| Compound | Space group | Functional | Result |
|---|---|---|---|
| LaHfN2 | R-3m | r2SCAN | variation of reflectance R with polarisation at 633 nm 14 points; ⟨ε_2^inter⟩ (λ = 800–2500 nm) 10.7; mean absorption cross section per unit volume of a small sphere in water at wavelengths from 700 to 1350 nm 15.1 μm² per μm³; mean absorption cross section per unit volume of a small sphere in water at wavelengths from 400 to 700 nm 24.7 μm² per μm³ |
| HfN | P6₃/mmc | r2SCAN | variation of reflectance R with polarisation at 633 nm 13 points |